First-principles data

BaPt2SnBi intermetallic [P21/m, no. 11] by r2SCAN+rVV10 => elastic stiffness C44 19.1 GPa, elastic stiffness C55 31.6 GPa, elastic stiffness C66 25.6 GPa, elastic stiffness C15 5.5 GPa, elastic stiffness C25 -8.9 GPa, elastic stiffness C35 2.6 GPa
ZrHfLaKO6 [Cm, no. 8] by PBEsol (remark: doubtful: the cell and its end members may not have kept one structure) => KLaZr2O6–KLaHf2O6 mixing energy (C2/m endmembers as reference) 0.174 meV atom⁻¹
Tl4GeS4 [Cc, no. 9] by HSE06 => computed E_gap 2.4 eV; vs experiment: Tl4GeS4 (phase not stated): band gap 2.1 eV
La4Ag2Au5 intermetallic [P2/m, no. 10] by r2SCAN => free-carrier plasma energy without interband screening 3.54 eV, lowest of the three principal unscreened plasma energies 3.37 eV, lowest plasmon energy 10.68 eV, Q_LSP (−ε′/ε″) at 633 nm 0.67, absorptance averaged over the solar spectrum in the opaque limit 37 %, visible light transmission (VLT) through a 10 nm film 41 %
GeVTe3 [R-3, no. 148] by r2SCAN+rVV10 => normalized first moment of the occupied Te 5s projected density of states about EF -11.02 eV, Te 5p electron count per atom (filled states) 4.3, normalized first moment of the occupied Te 5p projected density of states about EF -2.60 eV
Ca2Ru7O18 (calcium ruthenium oxide) [P-1, no. 2] by r2SCAN => nearest-neighbour Ru–O distance 1.81 Å, nearest-neighbour Ca–O distance 2.36 Å
Sr2CuTaO6 (strontium copper tantalum oxide) [C2/m, no. 12] by r2SCAN => average partial charge on strontium by Bader partitioning 1.63 e, average partial charge on copper by Bader partitioning 1.36 e, average partial charge on tantalum by Bader partitioning 2.95 e, average partial charge on oxygen by Bader partitioning -1.26 e
CoGa2Al6 intermetallic [P-62m, no. 189] by PBEsol+DMFT => largest local d moment surviving at long times in the paramagnet 0.047 μ_B, max. instantaneous d moment 1.290 μ_B, mass enhancement factor 1.051
AgTaO3 (silver tantalate) [C2/m, no. 12], (010) biaxial strain, ε∥ = +1.6%, ε⊥ = 0 by r2SCAN => total energy per atom referenced to zero strain 5.377 meV atom⁻¹, mean in-plane stress σ∥ (positive = tensile) 3.624 GPa
Sc2AlSi2 (scandium aluminum silicide) [Immm, no. 71] by r2SCAN => elastic stiffness C11 208 GPa, elastic stiffness C12 82.4 GPa, elastic stiffness C13 51.1 GPa, elastic stiffness C22 166 GPa, elastic stiffness C23 57.3 GPa, elastic stiffness C33 204 GPa
SrCeS2F [P4/nmm] by HSE06 => computed minimum vertical gap between the valence and conduction bands 1.12 eV
BeV2O6 (beryllium vanadium oxide) [C2/c, no. 15] by r2SCAN => energy separation between the two highest valence bands 0.00 eV
MgIn2F8 (magnesium indium fluoride) [C2/m, no. 12], calculated at 300 K by r2SCAN => median free path of the heat carriers 19 nm, median speed of heat-carrying phonons 2.9 km/s, median τ of heat-carrying phonons 6.0 ps
NaTlF4 (sodium thallium fluoride) [P3121, no. 152] by r2SCAN (remark: signs depend on the cell's orientation) => ionic contribution to the Pockels coefficient r11 -0.08 pm/V, ionic contribution to the Pockels coefficient r41 0.05 pm/V
Hg2Cd2SeS2Te [Pm, no. 6] by HSE06 => computed E_gap 0.3 eV
MnGaAlSe4 (manganese gallium aluminum selenide) [I-4, no. 82] by r2SCAN+rVV10 => vibrational Helmholtz free energy at 50 K 32 meV atom⁻¹, vibrational Helmholtz free energy at 100 K 28 meV atom⁻¹, vibrational Helmholtz free energy at 200 K 8 meV atom⁻¹, vibrational Helmholtz free energy at 298 K -23 meV atom⁻¹, vibrational Helmholtz free energy at 600 K -159 meV atom⁻¹, vibrational Helmholtz free energy at 1000 K -398 meV atom⁻¹